First-principles data

Crystal & Space group & Functional & Result \\
\hline
MgCo2In5 & #84 & r²SCAN & E_f -0.06 eV/atom \\
Ba3As5PN8O6 & P1 & DD-RSH-CAM+SOC & theoretical E_gap 6.08 eV \\
GdPaTe4 & #44 & r2SCAN+rVV10 & Drude plasma energy ħΩ_p 2.65 eV; Fermi velocity v_F (rms) 6.01 ×10⁵ m/s; ρ_0λ product 54.4 ×10⁻¹⁶ Ω m²; ħω_p,min 0.26 eV; largest intraband plasma frequency 4.55 eV; resistivity × MFP along the best axis 19.2 ×10⁻¹⁶ Ω m² \\
Ag3AuO2 & R-3m & r2SCAN shifted to the HSE06 gap & static refractive index n(0) 2.51; optical dielectric constant 6.31; refractive index at 589 nm 2.68; optical anisotropy Δn in the long-wavelength limit 0.093; optical anisotropy Δn (589 nm) 0.024; direct optical absorption onset E_onset at 1 μm⁻¹ 1.62 eV \\
BaCaLaBiO6 & #134 & r²SCAN & E_f -2.61 eV/atom \\
Pb4ZnS5 & #166 & PET-MAD-S 1.6 (machine-learned potential) & E_f -0.66 eV/atom \\
HgGaN3O6 & #146 & HSE06 & theoretical minimum direct energy gap 2.920 eV \\
LaNi6Cu6 & #71 & r²SCAN & average La Bader charge 1.51 e; average Ni Bader charge -0.23 e; average Cu Bader charge -0.02 e \\